DFT results

Task: estimate the DFT-HSE06 result for Mg$_2$BiAsP$_2$ (P1, #1) (remark: doubtful: the cell and its end members may not have kept one structure).
Answer: energy of mixing from Mg2AsP3 and Mg2Bi3As in the C2 structure 28.61 meV/atom